Calculated properties

orthorhombic CoRh2Ni3Zn6 (space group Immm, orthorhombic) was studied in DFT (r2SCAN), where its mean interatomic distance between cobalt and its 8 nearest neighbouring atoms equals 2.462 Å.